hafnium zirconium niobium nitride (Hf₂Zr₂NbN₅) (C2) by rev-vdW-DF2 → density of states within about 0.4 eV of the Fermi level 0.351 states/eV per atom
strontium gold germanide (SrAu₃Ge) (C2/m), neutral Sr-site vacancy, 30-atom cell by vdW-DF3-opt1 (remark: doubtful: the average over energy may be far from the value at the Fermi level itself, and can even change the other way) → density of states within about 0.4 eV of the Fermi level 0.329 states/eV per atom
intermetallic Y₂Rh₃PdGa₄ (C222), Zr-for-Y substitution, 1 in 6 by HSE → density of states within about 0.4 eV of the Fermi level 0.412 states/eV per atom
intermetallic W₂Mo₄CoRu₃ (Amm2) by GGA-PBEsol → density of states within about 0.4 eV of the Fermi level 1.024 states/eV per atom, spin polarisation near the Fermi level -19.79 %, highest zone-centre vibration of the computed cell 244.0 cm⁻¹, largest spin moment on one atom 1.294 μB
intermetallic W₇Co₆ (R3̄m), -2.4% biaxial strain in the (10-10) plane by HSE → density of states within about 0.4 eV of the Fermi level 0.468 states/eV per atom
Ta2MoFe (P4/mmm) by HSE12s → density of states within about 0.4 eV of the Fermi level 0.640 states/eV per atom, spin polarisation near the Fermi level 2.47 %, largest spin moment on one atom 2.905 μB
BaSrCaFeO₆ (I4̄m2) by HSE (remark: doubtful: the run may have ended in a false, metastable or unconverged electronic or spin state) → density of states within about 0.4 eV of the Fermi level 0.240 states/eV per atom, spin polarisation near the Fermi level -99.31 %
strontium silver gallium germanide (Sr₂AgGa₃Ge₄) (P4̄m2), neutral Ag-on-Ga antisite (5-fold site), 30-atom cell by r²SCAN → density of states within about 0.4 eV of the Fermi level 0.305 states/eV per atom